Ir₅In₂B₄ in No. 8 | r2SCAN | energy above hull 70 meV/atom | cohesive energy 6.13 eV/atom | states at Fermi level 0.27 per eV per atom | unenhanced Sommerfeld coefficient 6.9 mJ/(mol K²) | density 13.92 g/cm³ | formation energy with spin-orbit coupling -0.181 eV/atom
Mg₂Ir₃Zn₆ in No. 12 | r2SCAN | energy above hull 73 meV/atom | cohesive energy 3.33 eV/atom | states at Fermi level 0.37 per eV per atom | unenhanced Sommerfeld coefficient 9.6 mJ/(mol K²) | density 10.8 g/cm³ | formation energy with spin-orbit coupling -0.263 eV/atom
Hf2Rh2In in P4/mbm | PBEsol+DMFT | electronic heat capacity coefficient γ 6.325 mJ/(mol K²)
HfTa₂Rh₅ in No. 55 | r2SCAN | energy above hull 85 meV/atom | cohesive energy 6.83 eV/atom | states at Fermi level 0.76 per eV per atom | unenhanced Sommerfeld coefficient 14.24 mJ/(mol K²) | density 14.07 g/cm³ | formation energy with spin-orbit coupling -0.653 eV/atom